Task: estimate the r2SCAN meta-GGA result for Li3Pb2US6 [C2/m].
Answer: hole effective mass at 6° from the a axis 1.1 mₑ, hole effective mass along b 2.0 mₑ and m* of holes at 6° from the normal to (001) 5.0 mₑ

In the lab, CdGeP2 (chalcopyrite, I-42d) shows a density of 4.48 g/cm³.
Q: What does DFT (PBEsol) give for CdGeP2 [Cm]?
A: The unit-cell edge length a is 6.943 Å, the b is 4.013 Å, the unit-cell parameter c is 6.930 Å, the density ρ is 4.506 g/cm3, the mean NN distance is 2.365 Å and the mean separation ⟨d⟩ between phosphorus and its 4 closest neighbors is 2.455 Å.